Simulation summary

orthorhombic Ti₂Ni₃Si₄ (Cmce) was studied in r²SCAN, where its energy above the convex hull equals 0.0 meV/atom, its cohesive energy per atom equals 5.37 eV per atom, its electronic density of states at the Fermi level N(EF) equals 0.42 per eV per atom, its γ_bare equals 8.82 mJ/(mol K²) and its crystal density equals 5.71 g/cc.
Within r2SCAN+rVV10, orthorhombic InSb₃ (Amm2) is found to have an energy above the convex hull of 81 meV/atom, a cohesive energy per atom of 2.78 eV per atom, an electronic density of states at the Fermi level N(EF) of 0.27 per eV per atom, a γ_bare of 2.52 mJ/(mol K²), a crystal density of 6.76 g/cc and a ΔHf (incl. SOC) of -0.020 eV per atom.
Within r²SCAN, hexagonal NbFeB (P6̄2m) is found to have an energy above the convex hull of 62 meV/atom, a cohesive energy per atom of 6.27 eV per atom, an electronic density of states at the Fermi level N(EF) of 0.40 per eV per atom, a γ_bare of 2.85 mJ/(mol K²) and a crystal density of 7.94 g/cc.
Within r²SCAN, orthorhombic Y₃Mg₉Rh₂ (Immm) is found to have an energy above the convex hull of 98 meV/atom, a cohesive energy per atom of 2.98 eV per atom, an electronic density of states at the Fermi level N(EF) of 0.69 per eV per atom, a γ_bare of 22.7 mJ/(mol K²) and a crystal density of 3.63 g/cc.
cubic MgZrRh₂ (Fm3̄m) was studied in r²SCAN, where its energy above the convex hull equals 0.0 meV/atom, its cohesive energy per atom equals 5.42 eV per atom, its electronic density of states at the Fermi level N(EF) equals 0.23 per eV per atom, its γ_bare equals 2.20 mJ/(mol K²) and its crystal density equals 8.27 g/cc.
Within r²SCAN, Ho5Ir2 (C2/c) (remark: 4f levels left out) is found to have an energy above the convex hull of 0.0 meV/atom, an electronic density of states at the Fermi level N(EF) of 0.85 per eV per atom, a γ_bare of 14.07 mJ/(mol K²), a crystal density of 11.29 g/cc and a ΔHf (incl. SOC) of -0.774 eV per atom.
Within r²SCAN, monoclinic La₂Fe₃Ge₅ (C2/m) is found to have an energy above the convex hull of 79 meV/atom, a cohesive energy per atom of 4.53 eV per atom, an electronic density of states at the Fermi level N(EF) of 0.48 per eV per atom, a γ_bare of 11.2 mJ/(mol K²) and a crystal density of 7.34 g/cc.
Within r²SCAN, Y3Mg3Rh2Ga (P-62m) is found to have an energy above the convex hull of 66 meV/atom, a cohesive energy per atom of 4.04 eV per atom, an electronic density of states at the Fermi level N(EF) of 0.56 per eV per atom, a γ_bare of 11.88 mJ/(mol K²) and a crystal density of 5.36 g/cc.
trigonal Pd₂PtBi₆ (P3̄1m) was studied in r2SCAN+rVV10, where its energy above the convex hull equals 68 meV/atom, its cohesive energy per atom equals 3.54 eV per atom, its electronic density of states at the Fermi level N(EF) equals 0.48 per eV per atom, its γ_bare equals 10.26 mJ/(mol K²), its crystal density equals 11.53 g/cc and its ΔHf (incl. SOC) equals -0.128 eV per atom.
Within r²SCAN, trigonal Ti₂MnCo₃ (P3̄m1) is found to have an energy above the convex hull of 0.0 meV/atom, a cohesive energy per atom of 4.86 eV per atom, an electronic density of states at the Fermi level N(EF) of 0.33 per eV per atom, a γ_bare of 4.62 mJ/(mol K²) and a crystal density of 7.08 g/cc.
Zr2Pd3Ag (P4mm) was studied in r²SCAN, where its energy above the convex hull equals 0.0 meV/atom, its cohesive energy per atom equals 5.07 eV per atom, its electronic density of states at the Fermi level N(EF) equals 0.31 per eV per atom, its γ_bare equals 4.32 mJ/(mol K²) and its crystal density equals 9.60 g/cc.
Within r²SCAN, monoclinic Sr₈CoMn₂N₈ (C2/m) is found to have an energy above the convex hull of 0.0 meV/atom, a cohesive energy per atom of 4.21 eV per atom, an electronic density of states at the Fermi level N(EF) of 0.22 per eV per atom, a γ_bare of 9.7 mJ/(mol K²) and a crystal density of 4.58 g/cc.
rhombohedral Ba₂Pt₃SbO₁₂ (R3̄m) was studied in r²SCAN, where its energy above the convex hull equals 78 meV/atom, its cohesive energy per atom equals 4.55 eV per atom, its electronic density of states at the Fermi level N(EF) equals 0.28 per eV per atom, its γ_bare equals 11.9 mJ/(mol K²), its crystal density equals 7.71 g/cc and its ΔHf (incl. SOC) equals -1.356 eV per atom.
Within r²SCAN, tetragonal MnRuIr₂ (P4/mmm) is found to have an energy above the convex hull of 93 meV/atom, a cohesive energy per atom of 6.11 eV per atom, an electronic density of states at the Fermi level N(EF) of 0.81 per eV per atom, a γ_bare of 7.60 mJ/(mol K²), a crystal density of 16.31 g/cc and a ΔHf (incl. SOC) of -0.176 eV per atom.
monoclinic La₃Co₄Zn₂ (C2/m) was studied in r²SCAN, where its energy above the convex hull equals 98 meV/atom, its cohesive energy per atom equals 3.81 eV per atom, its electronic density of states at the Fermi level N(EF) equals 0.66 per eV per atom, its γ_bare equals 13.95 mJ/(mol K²) and its crystal density equals 7.26 g/cc.
kappa-Hf₉Mo₄Ge was studied in r²SCAN, where its energy above the convex hull equals 0.0 meV/atom, its cohesive energy per atom equals 6.21 eV per atom, its electronic density of states at the Fermi level N(EF) equals 0.57 per eV per atom, its γ_bare equals 18.9 mJ/(mol K²), its crystal density equals 12.18 g/cc and its ΔHf (incl. SOC) equals -0.233 eV per atom.
Within r²SCAN, tetragonal PaInPb₂ (P4/mmm) is found to have an energy above the convex hull of 0.0 meV/atom, a cohesive energy per atom of 3.77 eV per atom, an electronic density of states at the Fermi level N(EF) of 0.61 per eV per atom, a γ_bare of 5.80 mJ/(mol K²), a crystal density of 11.77 g/cc and a ΔHf (incl. SOC) of -0.187 eV per atom.
tetragonal Pd₅AlSn (P4/mmm) was studied in r²SCAN, where its energy above the convex hull equals 79 meV/atom, its cohesive energy per atom equals 4.47 eV per atom, its electronic density of states at the Fermi level N(EF) equals 0.30 per eV per atom, its γ_bare equals 4.97 mJ/(mol K²), its crystal density equals 10.01 g/cc and its ΔHf (incl. SOC) equals -0.556 eV per atom.
Within r²SCAN, tetragonal La₄Ni₂Ru (I4̄2d) is found to have an energy above the convex hull of 43 meV/atom, a cohesive energy per atom of 4.72 eV per atom, an electronic density of states at the Fermi level N(EF) of 0.30 per eV per atom, a γ_bare of 4.97 mJ/(mol K²) and a crystal density of 7.29 g/cc.
monoclinic Hf₂TiNi₂Pd₂P₄ (Pm) was studied in r²SCAN, where its energy above the convex hull equals 37 meV/atom, its cohesive energy per atom equals 5.41 eV per atom, its electronic density of states at the Fermi level N(EF) equals 0.14 per eV per atom, its γ_bare equals 3.6 mJ/(mol K²), its crystal density equals 8.61 g/cc and its ΔHf (incl. SOC) equals -0.999 eV per atom.
orthorhombic Y₂ZnS (Cmcm) was studied in r²SCAN, where its energy above the convex hull equals 0.0 meV/atom, its cohesive energy per atom equals 4.51 eV per atom, its electronic density of states at the Fermi level N(EF) equals 0.58 per eV per atom, its γ_bare equals 5.48 mJ/(mol K²) and its crystal density equals 5.11 g/cc.
rhombohedral Sc₃Co₈Al (R3m) was studied in r²SCAN, where its energy above the convex hull equals 24 meV/atom, its cohesive energy per atom equals 4.73 eV per atom, its electronic density of states at the Fermi level N(EF) equals 1.05 per eV per atom, its γ_bare equals 29.6 mJ/(mol K²) and its crystal density equals 6.56 g/cc.
Within r²SCAN, Sc6Ru5Pt (Cmmm) is found to have an energy above the convex hull of 0.0 meV/atom, a cohesive energy per atom of 5.85 eV per atom, an electronic density of states at the Fermi level N(EF) of 0.54 per eV per atom, a γ_bare of 15.2 mJ/(mol K²), a crystal density of 8.18 g/cc and a ΔHf (incl. SOC) of -0.734 eV per atom.
orthorhombic Ti₂Ni₃Al (Cmmm) was studied in r²SCAN, where its energy above the convex hull equals 96 meV/atom, its cohesive energy per atom equals 4.95 eV per atom, its electronic density of states at the Fermi level N(EF) equals 0.64 per eV per atom, its γ_bare equals 9.00 mJ/(mol K²) and its crystal density equals 6.39 g/cc.
hexagonal AlB₂ (P6/mmm) was studied in r²SCAN, where its energy above the convex hull equals 18 meV/atom, its cohesive energy per atom equals 5.37 eV per atom, its electronic density of states at the Fermi level N(EF) equals 0.12 per eV per atom, its γ_bare equals 0.81 mJ/(mol K²) and its crystal density equals 3.18 g/cc. In experiments on it, the density is 3.19 g/cm³ (298 K).
Within r²SCAN, rhombohedral Zr₃Al₄C₆ (R3̄m) is found to have an energy above the convex hull of 33 meV/atom, a cohesive energy per atom of 6.52 eV per atom, an electronic density of states at the Fermi level N(EF) of 0.15 per eV per atom, a γ_bare of 4.5 mJ/(mol K²) and a crystal density of 4.76 g/cc.
Within r2SCAN+rVV10, Ba6Pd2TlBr3 (C2/m) is found to have an energy above the convex hull of 52 meV/atom, a cohesive energy per atom of 3.64 eV per atom, an electronic density of states at the Fermi level N(EF) of 0.48 per eV per atom, a γ_bare of 13.6 mJ/(mol K²), a crystal density of 5.37 g/cc and a ΔHf (incl. SOC) of -1.230 eV per atom.
Within r²SCAN, tetragonal Cu₃InS₄ (I4̄2m) is found to have an energy above the convex hull of 3 meV/atom, a cohesive energy per atom of 3.71 eV per atom, an electronic density of states at the Fermi level N(EF) of 0.73 per eV per atom, a γ_bare of 13.84 mJ/(mol K²) and a crystal density of 4.70 g/cc.
Within r²SCAN, Sr2Au4Ga3Bi (P-4m2) is found to have an energy above the convex hull of 46 meV/atom, a cohesive energy per atom of 3.39 eV per atom, an electronic density of states at the Fermi level N(EF) of 0.44 per eV per atom, a γ_bare of 10.5 mJ/(mol K²), a crystal density of 9.94 g/cc and a ΔHf (incl. SOC) of -0.580 eV per atom.
Within r²SCAN, trigonal RhIrPd (P3̄m1) is found to have an energy above the convex hull of 29 meV/atom, a cohesive energy per atom of 5.54 eV per atom, an electronic density of states at the Fermi level N(EF) of 1.34 per eV per atom, a γ_bare of 9.51 mJ/(mol K²), a crystal density of 15.59 g/cc and a ΔHf (incl. SOC) of 0.009 eV per atom.
Within r²SCAN, Ba2Ni2Zn7 (P-1) is found to have an energy above the convex hull of 66 meV/atom, a cohesive energy per atom of 2.33 eV per atom, an electronic density of states at the Fermi level N(EF) of 0.44 per eV per atom, a γ_bare of 11.6 mJ/(mol K²) and a crystal density of 6.25 g/cc.
monoclinic Ni₂RhTe₂ (P2₁/m) was studied in r²SCAN, where its energy above the convex hull equals 87 meV/atom, its cohesive energy per atom equals 4.06 eV per atom, its electronic density of states at the Fermi level N(EF) equals 0.47 per eV per atom, its γ_bare equals 5.55 mJ/(mol K²), its crystal density equals 8.74 g/cc and its ΔHf (incl. SOC) equals -0.194 eV per atom.